Computed values

TiVP [Pmmn]
functional: vdW-DF-cx
density of electronic states g(E) within roughly 0.2 eV on either side of the Fermi level: 0.630 states/eV per atom

rhombohedral ScInO₃ [#148], Mg(In) center
functional: r2SCAN with HSE06 band edges
remark: further charges may be stable
acceptor ionization energy (0/−1): 1.04 eV
(0/−1) thermodynamic transition level below the conduction band edge: 3.84 eV

Ca2BiPdO6 [P21/c]
functional: DFT-r2SCAN
spectral reflectance R(λ) at 450 nm: 33 %
spectral reflectance R(λ) at 550 nm: 27 %
spectral reflectance R(λ) at 633 nm: 23 %
spectral reflectance R(λ) at 650 nm: 24 %

tetragonal Fe₃Te [#129]
functional: DFT-r2SCAN
remark: the magnetic order is undecided
maximum local magnetic moment: 2.96 Bohr magnetons
magnetic polarization J: 1.34 T
unsigned degree of spin polarisation at E_F: 50 %
energy advantage of parallel spin alignment over the best alternative arrangement: 0.0 meV per magnetic atom

Ag2ZnSnS4 [I-42m]
functional: DFT-r2SCAN
∂E_g/∂p: 23.7 meV/GPa
calculated slope of E_g versus the natural logarithm of volume: -1.46 eV
calculated a_V (lowest direct gap): -1.46 eV
bulk modulus: 61.7 GPa

wurtzite magnesium telluride, Sn(Mg) center, 1 of 24 replaced
functional: r2SCANh
calculated largest gap near E_F: 2.480 eV
calculated E_LUMO − E_HOMO: 2.480 eV
measured: undoped MgTe (β, wurtzite, P63mc): band gap = 3.49 eV (direct)

tetragonal Ta₂Mo [#129]
functional: PBEsol+DMFT
long-time d-shell moment in the paramagnet (maximum over sites): 0.046 Bohr magnetons
largest instantaneous d-shell magnetic moment: 1.743 Bohr magnetons
quasiparticle mass renormalisation: 1.024

tetragonal La₂RhPdP₂O₂ [#115]
functional: DFT-r2SCAN
interband imaginary permittivity ε″ at 0.5 eV: 12
interband imaginary permittivity ε″ at 0.75 eV: 9.3
interband imaginary permittivity ε″ at 1 eV: 4.3
interband imaginary permittivity ε″ at 1.25 eV: 1.9
interband imaginary permittivity ε″ at 1.5 eV: 1.0
interband imaginary permittivity ε″ at 2 eV: 4.5